Simulation summary

r²SCAN+rVV10 run on C5H4CaN2O5 (space group P21/c) finished: energy above hull = 121 meV/atom, cohesive energy = 5.36 eV/atom, density = 2.18 g/cm³
r²SCAN+U+rVV10 run on VTl2Cl6 (space group I4/mmm) finished: energy above hull = 0.0 meV/atom, density = 4.97 g/cm³